Computed values

Q: What does DFT (PBEsol) give for ZrAuIn (F4̄3m, cubic)?
A: The unit cell volume (Z = 4) is 263.8 Å³.

Q: What does r2SCAN+D3(BJ) give for ZrTiTe₄Br₄ (C2, monoclinic)?
A: The unit cell volume is 598.1 Å³ and the number of atoms in the cell is 20.

Task: estimate the r2SCAN+rVV10 result for TcHg₈As₇P₈ (P1, triclinic).
Answer: unit cell volume (24 atoms) 566.6 Å³

Task: estimate the r2SCAN meta-GGA result for TaNb₄MoC₃ (Cm, monoclinic).
Answer: unit cell volume (18 atoms) 247.9 Å³